Q: What does HSE06 hybrid DFT give for the cubic GaAs (110)/cubic Si (110) interface (remark: this method missed its lab check)?
A: The conduction offset (film less substrate) is 0.31 eV.
Experiment gives the interface of Si with GaAs a conduction band offset of 0.19 eV (in size, (110) face, amorphous Si on GaAs(110), photoemission).

Q: What does HSE06 hybrid DFT give for Al$_{2}$In$_{3}$P$_{3}$Sb$_{2}$ (Imm2, No. 44) (at the lattice parameters of In$_{3}$Al$_{2}$As$_{3}$Sb$_{2}$)?
A: The computed band gap is 0.8 eV.

Task: estimate the DFT (PBEsol) result for Sn$_{3}$PtBa (I4mm, No. 107) (at the lattice parameters of BaPtGe$_{3}$).
Answer: resistivity at 300 K 16 μΩ cm

Task: estimate the r2SCAN meta-GGA result for NaYCu₂P₂ (P3̄m1).
Answer: interband ε2 (3 eV) 7.4 and interband ε2 (5 eV) 6.6

Task: estimate the r2SCAN meta-GGA result for TaTiLaN$_{4}$ (Pbca, No. 61).
Answer: energy of formation -1.5 eV per atom

Task: estimate the r2SCAN meta-GGA result for InNi$_{2}$Mg (P6$_{3}$/mmc, No. 194).
Answer: volume 15 Å³ per atom

Task: estimate the r2SCAN meta-GGA result for FePtCu (P21/m).
Answer: states at the Fermi level per eV per atom of its element (Fe 3d) 0.62, states at the Fermi level per eV per atom of its element (Pt 5d) 0.32 and states at the Fermi level per eV per atom of its element (Cu 3d) 0.10

Q: What does r2SCAN meta-GGA give for Hf$_{4}$S (P2/c, No. 13)?
A: The mean Bader charge (Hf) is 0.43 e and the mean Bader charge (S) is -1.72 e.

Q: What does r2SCAN+SOC give for MoO2Cl2 (Pmm2)?
A: The valence spin splitting is 19 meV and the conduction spin splitting is 0.00 meV.

Q: What does r2SCAN+rVV10 with HSE06 band edges give for the point defect W$_\text{B}$ in hexagonal BN?
A: The transition level above valence band (+2/+1) is 1.02 eV, the transition level below conduction band (+2/+1) is 4.50 eV, the transition level above valence band (+1/0) is 3.05 eV, the transition level below conduction band (+1/0) is 2.47 eV, the transition level above valence band (0/-1) is 3.76 eV and the transition level below conduction band (0/-1) is 1.76 eV.

Task: estimate the HSE06 hybrid DFT result for Si vacancy in ZrSiO4 (I41/amd) (remark: v_Si(0) can rearrange into a lower defect; the host may rearrange around v_Si(0); the host may rearrange around v_Si(-1); v_Si can rearrange into a lower defect).
Answer: transition level above valence band (0/-1) 2.27 eV and transition level below conduction band (0/-1) 4.18 eV

Task: estimate the WC result for NaCl-type MgSe.
Answer: volume 20 Å³ per atom

Q: What does r2SCAN meta-GGA give for Cu$_{2}$RhSr (R3m, No. 160)?
A: The mean Bader basin volume (Sr) is 20.7 Å³, the mean Bader basin volume (Rh) is 24.4 Å³ and the mean Bader basin volume (Cu) is 18.0 Å³.

Q: What does r2SCAN+U give for FeMg$_{3}$Si$_{2}$O$_{8}$ (Pmc2$_{1}$, No. 26) (evaluated at temperature T = 600 K)?
A: The lattice thermal conductivity (a) is 4.6 W/(m K), the lattice thermal conductivity (b) is 4.8 W/(m K) and the lattice thermal conductivity (c) is 2.6 W/(m K).

Task: estimate the r2SCAN+rVV10 with HSE06 band edges result for the 6H SiC (0001)B/rhombohedral B$_{6}$P (0001) interface.
Answer: valence offset (film less substrate) -0.06 eV and conduction offset (film less substrate) -0.35 eV

Task: estimate the r2SCAN meta-GGA result for W$_{2}$P$_{3}$ (C2/m, No. 12).
Answer: volume 16 Å³ per atom